r²SCAN+D3(BJ)-ATM run on ilmenite magnesium titanate, +1% (11-20) biaxial strain finished: direction-averaged optical dielectric constant = 4.373, directionally averaged long-wavelength refractive index = 2.091 [expt.: unstrained MgTiO3 (geikielite (hexagonal), R-3): refractive index 2.19 (mean index)]
PBEsol run on Be2Cd3S4Se (#160) (remark: doubtful) finished: direction-averaged optical dielectric constant = 6.523, directionally averaged long-wavelength refractive index = 2.554
r2SCAN run on Fr2Li2Hg2Te3Se (C2) (remark: doubtful) finished: direction-averaged optical dielectric constant = 6.476, directionally averaged long-wavelength refractive index = 2.545
r2SCAN run on Ba2CN2BrCl (#8) finished: direction-averaged optical dielectric constant = 3.083, directionally averaged long-wavelength refractive index = 1.756
PBEsol run on tellurium trioxide (#52) finished: direction-averaged optical dielectric constant = 4.239, directionally averaged long-wavelength refractive index = 2.059
PBEsol run on RbCu3OSe (P3m1) (remark: doubtful) finished: direction-averaged optical dielectric constant = 5.621, directionally averaged long-wavelength refractive index = 2.371
PBEsol run on PbSnAu2Cu2O4 (#5) (remark: doubtful) finished: direction-averaged optical dielectric constant = 10.83, directionally averaged long-wavelength refractive index = 3.291
r2SCAN run on Ba4SbTe2I (#139) (remark: doubtful) finished: direction-averaged optical dielectric constant = 6.031, directionally averaged long-wavelength refractive index = 2.456
PBEsol run on HgMg3Te4 (Amm2), +2% uniaxial strain along [001], other dimensions held (remark: doubtful) finished: direction-averaged optical dielectric constant = 7.393, directionally averaged long-wavelength refractive index = 2.719
r2SCAN run on VZnAgSO3 (#1) finished: direction-averaged optical dielectric constant = 4.711, directionally averaged long-wavelength refractive index = 2.171
PBEsol run on barium indium arsenide (Ba3In2As4) (#15) (remark: doubtful) finished: direction-averaged optical dielectric constant = 11.53, directionally averaged long-wavelength refractive index = 3.396
r²SCAN+D4 run on ordered Rb3AuI0.5Br1.5 (#5) finished: direction-averaged optical dielectric constant = 2.807, directionally averaged long-wavelength refractive index = 1.675